DFT results

- Pb2SeTe [Pmm2], +0.8% uniaxial strain along [010]: hybrid DFT (HSE06) longest Pb bond length in the first coordination shell 3.457 angstrom, average lateral strain -0.076 %